At the PET-OMAD-S (machine-learned potential) level, Nb₂VB₆ in R3̄m, No. 166 shows a unit cell volume (hexagonal axes, Z = 3) of 234.7 Å³.
At the PBE level, MgZnO2 in R3m shows a cell volume (hexagonal axes) of 295.1 Å³ and a number of formula units Z of 6.
At the r²SCAN level, KSbF6 in R-3 shows a unit cell volume (hexagonal axes, 24 atoms) of 357.4 Å³ and a volume per atom of 14.89 Å³.
At the r²SCAN level, Sr₂Pd₄As₃ in I4̄m2, No. 119 shows a cell volume (18 atoms) of 375.4 Å³.
At the LAK level, zinc-blende GaSb in F-43m shows a cell volume V of 245.0 Å³ and a number of formula units Z of 4.
At the MACE-MPA-0 (machine-learned potential) level, InGa₃As₃Sb in Cm, No. 8 shows a conventional cell volume of 426.8 Å³ and a number of formula units Z of 2.
According to r²SCAN, Mn2CoGa in Imm2 has a unit cell volume (8 atoms) of 104.8 Å³.
According to r²SCAN, TcSn₂ in I4/m, No. 87 has a conventional cell volume of 240.0 Å³, a number of atoms in the cell of 12 and a volume per atom of 20.00 Å³.
At the LDA level, Hf₅Si₃ in P6₃/mcm, No. 193 shows a unit cell volume of 281.9 Å³ and a number of formula units Z of 2.
At the rVV10 level, C4H6O in C2/c (remark: doubtful: two programs disagree under rVV10) shows a unit cell volume of 1096 Å³ and a number of formula units Z of 12.
At the rev-vdW-DF2 level, ordered TiTaSe₃.₅Te₀.₅ in Pm, No. 6 shows a volume of the unit cell (12 atoms) of 268.7 Å³ and a volume per atom of 22.39 Å³.
According to PBE, Ti₂Co₂Cd in P4/mbm, No. 127 has a volume of the conventional unit cell (Z = 2) of 146.3 Å³ and a volume per atom of 14.63 Å³.
According to r²SCAN+rVV10, C₁₆H₁₃N₃ in P1̄, No. 2 has a conventional cell volume (64 atoms) of 579.2 Å³.
At the HSE06 level, Hf₄PbGeAs₆ in I4̄2m, No. 121 shows a cell volume (24 atoms) of 471.4 Å³.
At the r²SCAN level, In₂B₂As₃Bi in Fmm2, No. 42 shows a volume of the conventional unit cell of 714.3 Å³ and a number of formula units Z of 4.
According to PBE+U, Li₂AgNiO₃ in Pm, No. 6 has a volume of the conventional unit cell (Z = 4) of 306.9 Å³.